We ran r²SCAN on ZnAg3La2 [#25] (remark: metallic, and in good metals electrons carry most of the heat) and found that its K/G is 3.08, its P-wave velocity VP is 3.33 km/s, its S-wave velocity VS is 1.59 km/s, its Debye-averaged speed of sound is 1.78 km/s, its θ_Debye is 184 K and its theoretical minimum κL is 0.43 W m-1 K-1.

When CrK3Br6 [#14] is calculated with r2SCAN+U+rVV10, the convex hull distance ΔE_hull is 12 meV/atom and the ρ is 3.41 g/cm3.

We ran HSE on RbKLiTiOF5 [Imm2] and found that its lowest ω_opt(Γ) (< 0 if imaginary) is 91.40 cm-1.

When a Sc self-interstitial in thortveitite (Sc2Si2O7) [#12] (at the allowed chemical potentials that minimize its formation energy) is calculated with r2SCAN with HSE06 band edges (remark: further charges may be stable), the formation energy in the +3 charge state with the Fermi level at the valence band maximum is -8.21 eV, the formation energy in the +2 charge state with the Fermi level at the valence band maximum is -4.70 eV and the formation energy in the +1 charge state with the Fermi level at the valence band maximum is -0.06 eV.